DFT results

r2SCAN run on Ta₃C₂ in P3̄m1, no. 164 finished: unit cell volume = 255.2 Å³, number of formula units Z = 4, volume per atom = 12.76 Å³
rev-vdW-DF2 run on ScSCl in Pmmn finished: unit cell volume = 137.1 Å³, number of formula units Z = 2, volume per atom = 22.85 Å³